ZnAlPSe (R3m), +1.6% biaxial strain in the (0001) plane / DFT (PBEsol) / lowest zone-center optical phonon frequency (negative if imaginary) 77.07 cm^-1
Al2Te5 (Cc), on the lattice of In2Te5 / r2SCAN+D3(BJ) / lowest zone-center optical phonon frequency (negative if imaginary) 15.28 cm^-1
HfSSe (P3m1), external pressure of 6 GPa / r2SCAN+D3(BJ) / lowest zone-center optical phonon frequency (negative if imaginary) 25.92 cm^-1
silicon dioxide (Ibam), uniaxial strain ∥ [100]: -1.2% / DFT (PBEsol) / lowest zone-center optical phonon frequency (negative if imaginary) -41.00 cm^-1 / average high-frequency dielectric constant 2.445 / polarization-averaged long-wavelength refractive index 1.564; vs experimental value: unstrained SiO2 (amorphous): electronic permittivity = 2.25; unstrained SiO2 (quartz, P3121): refractive index = 1.553 (at 589.3 nm, 293 K)
Fe2CoNi4 (R3m) / PET-OMat-S (machine-learned potential) / lowest zone-center optical phonon frequency (negative if imaginary) 53.49 cm^-1
MgZnSeTe (R3m), -0.8% (0001) biaxial strain / DFT (PBEsol) / lowest zone-center optical phonon frequency (negative if imaginary) 45.90 cm^-1
L10 iron platinum / DFT (PBEsol) / lowest zone-center optical phonon frequency (negative if imaginary) 167.4 cm^-1
CaNi2Al (R-3m) / DFT (PBEsol) / lowest zone-center optical phonon frequency (negative if imaginary) 118.0 cm^-1 / ρ_ab (phonon-limited, 300 K) 7.780 μΩ-cm / phonon contribution to the c-axis resistivity at 300 K 37.31 μΩ-cm / electron-phonon coupling parameter 0.277 / electron mean free path at 300 K 9.710 nm